First-principles data

1. Y$_2$Pt$_4$SnGe$_3$ in No. 115: DFT-r2SCAN N(E$_F$) 0.63 per eV per atom
2. junction between SrZrO$_3$ and PbSnO$_3$, (001) orientation, at the in-plane lattice constant of PbSnO$_3$: a dielectric-dependent hybrid + SOC (remark: this method failed a lab check: barrier for electrons) conduction band offset of PbSnO$_3$ with respect to SrZrO$_3$ -1.87 eV
3. Ni2SbSe2 in P63/mmc: r²SCAN+rVV10 Bader partial charge averaged over Ni sites 0.12 e, Bader partial charge averaged over Sb sites 0.48 e, Bader partial charge averaged over Se sites -0.36 e
4. Sc$_2$MoC$_3$ in No. 55: DFT-r2SCAN average interband ε₂ between 800 and 2500 nm 28